Calculated properties

We ran r2SCAN meta-GGA on Cu2ScO4 (I41/a, no. 88) and found that its ω_max is 682 cm-1, its maximum ωLO(Γ) is 681 cm-1, its average phonon frequency ⟨ω⟩ is 368 cm-1, its Debye temperature from the first moment of the phonon density of states is 706 K, its widest gap in the phonon density of states is 0 cm-1 and its energy of zero-point lattice vibrations is 68.4 meV/atom.
When Cs2NpO2(SO4)2 (P21/c, no. 14) is calculated with r2SCAN meta-GGA, the average volume per atom is 18.2 Å³/atom.
When K3BiSe3 (P213, no. 198) is calculated with r²SCAN+rVV10, the Pugh's ductility index (B/G) is 1.68, the P-wave velocity VP is 2.69 km/s, the S-wave velocity VS is 1.55 km/s, the average speed of sound is 1.72 km/s, the Debye characteristic temperature is 161 K and the minimum lattice thermal conductivity κ_min is 0.32 W/m·K.
When Sr2PtAgSn2 (Pmc21) is calculated with r2SCAN meta-GGA (remark: metallic, and in good metals electrons carry most of the heat), the Pugh's ductility index (B/G) is 2.18, the P-wave velocity VP is 3.58 km/s, the S-wave velocity VS is 1.91 km/s, the average speed of sound is 2.13 km/s, the Debye characteristic temperature is 215 K and the minimum lattice thermal conductivity κ_min is 0.47 W/m·K.